According to r2SCAN meta-GGA, CoGa8Zr2 (space group No. 123) has a total magnetic moment of 0.00 μB/formula unit.
At the r2SCAN+rVV10 level, CuAu2GeP2 (space group Cc) shows a total magnetic moment of 0.00 μB/formula unit.
According to DFT (PBEsol), monoclinic O3Tm2 (remark: 4f moments left out) has a total magnetic moment of 0.00 μB/formula unit.
According to r2SCAN+rVV10, MoPo2Te2 (space group No. 187) has a total magnetic moment of 0.00 μB/formula unit.
At the r2SCAN meta-GGA level, B2FeInO6 (space group No. 148) (remark: not the ground state) shows a total magnetic moment of 5.0 μB/formula unit.
According to DFT-LDA, Ir2Ni (space group No. 164) has a total magnetic moment of 0.00 μB/formula unit.
At the r2SCAN+U level, Cr2Cu5O10 (space group No. 2) shows a total magnetic moment of 0.00 μB/formula unit.
According to r2SCAN meta-GGA, LiMnNpO6 (space group No. 102) has a total magnetic moment of 0.00 μB/formula unit.
At the r2SCAN+rVV10 level, FeTe (space group Cmc21) shows a total magnetic moment of 0.00 μB/formula unit.
According to r2SCAN+D3(BJ), S9TeVW4 (space group No. 160) (remark: another spin order may be lower) has a total magnetic moment of 0.93 μB/formula unit.
At the r2SCAN meta-GGA level, Sc3Zn2 (space group No. 123) shows a total magnetic moment of 1.11 μB/formula unit.
At the r2SCAN+D4 level, Hf2GeTe2 (space group P63/mmc) shows a total magnetic moment of 0.00 μB/formula unit.